Computed values

GeNiV in P6$_3$/mmc; r2SCAN meta-GGA; nearest neighbours (Ni–Ge): 2.37 Å; nearest neighbours (V–V): 2.65 Å